Crystal  Symmetry  Method  Unit cell volume [Å³]  Number of atoms in the cell
W$_2$CuPt  Pmm2  DFT (PBEsol)  57.69  4